With r2SCAN, we obtain for Ba2NbN3 (C2/c, no. 15) a magnetization M of 0.00 Bohr magnetons per atom.

With r2SCAN shifted to the HSE06 gap, we obtain for Tl2TiCl2F4 (C2/m) a RI (long-wavelength limit) of 1.90, an optical dielectric constant of 3.62, a n(589 nm) of 1.96, an optical birefringence (λ → ∞) of 0.091, a Δn at 589 nm of 0.118 and a V-number of 22.

With r2SCAN+U, we obtain for Mn5Si4O14 (P-1, no. 2) a magnetization M of 0.00 Bohr magnetons per atom.

Calculations on GaAl5 (Cmmm, no. 65) with r2SCAN yield a volume-normalized absorption cross section of a small nanosphere in water (400–700 nm) of 2.4 μm²/μm³ and a volume-normalized absorption cross section of a small nanosphere in water (700–1350 nm) of 1.0 μm²/μm³.

With HSE12s, we obtain for indium antimonate (InSbO4) (Cmmm, no. 65) (on the lattice of BiSbO4) a computed bandgap energy of 1.40 eV.

With r2SCAN, we obtain for Y3P2S (P-3m1) a worst-axis resistivity scaling figure of merit ρ0 × λ of 33.1 ×10⁻¹⁶ Ω m².

With HSE06 + spin-orbit coupling, we obtain for BaYCuTeSe2 (Cmcm, no. 63) a relaxation-time-normalized electrical conductivity of the undoped crystal parallel to the a axis at 600 K of 1.8e-05 ×10¹⁸ per Ω m s, a relaxation-time-normalized electrical conductivity of the undoped crystal parallel to the a axis at 900 K of 0.0024 ×10¹⁸ per Ω m s, an intrinsic b-axis conductivity normalised by the relaxation time τ at 600 K of 3.7e-06 ×10¹⁸ per Ω m s, an intrinsic b-axis conductivity normalised by the relaxation time τ at 900 K of 0.00051 ×10¹⁸ per Ω m s, a c-axis electrical conductivity per relaxation time σ/τ of the undoped material at 600 K of 8e-06 ×10¹⁸ per Ω m s and a c-axis electrical conductivity per relaxation time σ/τ of the undoped material at 900 K of 0.0011 ×10¹⁸ per Ω m s.

Calculations on MgPtSn (Pnma) with r2SCAN yield an interband contribution to ε2 at 0.5 eV of 63, an interband contribution to ε2 at 0.75 eV of 64, an interband contribution to ε2 at 1 eV of 36, an interband contribution to ε2 at 1.25 eV of 27, an interband contribution to ε2 at 1.5 eV of 22 and an interband contribution to ε2 at 2 eV of 15.

With r2SCAN with HSE06 band edges, we obtain for the lithium vacancy in LiBa2ReN4 (P2_1/m, no. 11) (in the growth that favours it most) (remark: further charges may be stable) a formation energy (EF = Eg/2) of 0.97 eV.

Calculations on ordered Ta0.5Nb1.5S3 (P6_322, no. 182) with r2SCAN shifted to the HSE06 gap yield a computed E_onset − Eg of 0.37 eV, an E_onset (direct absorption, α = 10/μm) of 1.25 eV, an absorption coefficient at 589 nm from direct transitions of 31 per μm and a photovoltaic efficiency limit of a 0.5 μm film from direct optical transitions of 16.0 %.

Calculations on Mg3CdTe4 (P-4m2) with r2SCAN+rVV10 yield a mean Bader charge on magnesium atoms of 1.60 e, a mean Bader charge on cadmium atoms of 0.62 e and a mean Bader charge on tellurium atoms of -1.36 e.

Calculations on Ag2CdSnS4 (Pm, no. 6) (+1.5% uniaxial strain along [100]) with r2SCAN+rVV10 yield a cell volume per atom of 24.4 Å³/atom.